Formula, Symmetry, System, Method, Remark, Result
"tetragonal Sn(110)/cubic LuPd(111) interface, coincidence cell 4", -, -, r2SCAN+rVV10, -, work of interfacial separation 2.33 J m-2; shortest nearest-neighbour distance across the interface 2.71 Å; ΔΦ (Sn relative to LuPd) 0.585 eV
SrIn2Ga, P4/nmm, -, r²SCAN, -, electric field gradient Vzz at Sr 0.17 ×10²¹ V/m²; asymmetry parameter η of the Sr EFG tensor 0.00; magnitude of CQ(Sr) 1.27 MHz; highest NQR transition frequency for Sr 0.212 MHz; electric field gradient Vzz at Ga 1.33 ×10²¹ V/m²; asymmetry parameter η of the Ga EFG tensor 0.00
K2Ti2S5, C2/c, -, r²SCAN, -, energy above the hull (EAH) 26 meV/atom; cohesive energy per atom 4.42 eV per atom; mass per unit volume 2.54 g cm⁻³
Y5Co2Rh, I4/mcm, -, r²SCAN, "metallic, and in good metals electrons carry most of the heat", K/μ 5.39; speed of longitudinal sound waves 3.81 km s⁻¹; S-wave velocity VS 1.47 km s⁻¹; Debye velocity 1.67 km s⁻¹; TD 174 K; glass limit of κ_lat 0.46 W/mK
Ba2Rh2Zn, R-3m, "-2.4% biaxial strain parallel to (0001), zero out-of-plane strain", TASK, doubtful, electronic density of states near the Fermi level (within about 0.2 eV) 0.572 states/eV per atom
La2CuAu, Amm2, -, r²SCAN, -, spectral width of the hyperbolic regime 0.00 eV; average interband dielectric loss factor ε″ over the 800–2500 nm band 43
MgMnV(PO4)2F2, P-1, -, r2SCAN+U, -, upper limit of the phonon spectrum 1180 1/cm; maximum ωLO(Γ) 1180 1/cm; average phonon frequency 454 1/cm; ΘD from the first moment of the phonon DOS 872 K; largest gap in the phonon spectrum 196 1/cm; vibrational energy at 0 K 84.5 meV/atom
ZrV, P4/nmm, -, r²SCAN, -, electron count per formula unit in the interstitial region 0.04
CaCuScSe3, P21/m, holes, HSE06 with spin–orbit coupling, -, "S (300 K, doping 1e+18 cm⁻³) 538 μV K⁻¹; S (300 K, doping 1e+19 cm⁻³) 342 μV K⁻¹; S (300 K, doping 1e+20 cm⁻³) 164 μV K⁻¹; S (300 K, doping 1e+21 cm⁻³) 19 μV K⁻¹"
Na3GaS3, P21/c, calculated at 300 K, r²SCAN, -, "κL ∥ a (within one 100 nm grain) 0.67 W/mK; single-grain lattice thermal conductivity κl (b axis, 100 nm grain) 0.70 W/mK; intragranular κ_lat along the c axis (grain size 100 nm) 0.68 W/mK"
cubic Ge(100)/cubic YN(100) heterointerface, -, -, r2SCAN+rVV10 with HSE06 band edges, -, valence band discontinuity ΔEv (positive if higher in Ge) 1.42 eV; conduction band discontinuity ΔEc (positive if higher in Ge) 1.02 eV
Li3Pt2As, I41/amd, -, r²SCAN, -, total DOS at the Fermi energy calculated with SOC 0.25 per eV per atom